Simulation summary

compound	space group	system	theory	remark	result
Sr2ZnIn4Ga3	P-4m2, #115	-	r2SCAN	-	unscreened Drude plasma frequency ħω_p 4.54 eV; lowest principal unscreened plasma frequency 2.37 eV; ħω of the lowest plasmon 11.68 eV; localized surface plasmon resonance quality factor −ε_1/ε_2 at 633 nm 0.03; α_s (opaque sample) 38 %; VLT (10 nm film) 16 %
Mg3Pd2PtGa3	P-62m, #189	-	r2SCAN	-	unscreened Drude plasma frequency ħω_p 5.03 eV; lowest principal unscreened plasma frequency 4.73 eV; ħω of the lowest plasmon 14.21 eV; localized surface plasmon resonance quality factor −ε_1/ε_2 at 633 nm 1.3; α_s (opaque sample) 23 %; VLT (10 nm film) 25 %
diyttrium carbide electride	-	applied [11-20]–[0001] shear of +1.12%	WC	-	electronic density of states near the Fermi level (within about 0.2 eV) 0.938 states/eV per atom; ⟨v_F⟩ 2.157 10⁵ m/s
Y2CrO6	C2/c, #15	T = 300 K	r2SCAN	-	size of cubic forces relative to harmonic forces in per cent for classical thermal motion 14; four-phonon scattering as a percentage of all scattering of heat-carrying phonons 24; percent of lattice heat conduction due to interband phonon tunneling 31
BaPdCuAl5	Imm2	-	r2SCAN	-	single-crystal elastic constant C44 50.6 GPa; single-crystal elastic constant C55 51.1 GPa; single-crystal elastic constant C66 70.5 GPa
Na3Ce2ScS6	C2/m, #12	-	r2SCAN	-	mean Bader atomic volume of sodium 9.6 Å^3; mean Bader atomic volume of cerium 20.1 Å^3; mean Bader atomic volume of scandium 10.6 Å^3; mean Bader atomic volume of sulfur 33.5 Å^3
titanium dichloride (TiCl2)	Fmm2, #42	sheet, 3 monolayers	r2SCAN+D3(BJ)	-	cleaving energy 0.3 J/m2
ErBi2O4Cl	P4/mmm, #123	vacant Bi site	r2SCAN with HSE06 band edges	further charges may be stable; 4f levels left out	(+3/+2) triple donor level above the valence band 0.09 eV; (+3/+2) triple donor level below the conduction band 2.36 eV; (+2/+1) double donor level above the valence band 0.77 eV; (+2/+1) double donor level below the conduction band 1.68 eV; (+1/-2) transition level above the valence band 1.07 eV; (+1/-2) transition level below the conduction band 1.38 eV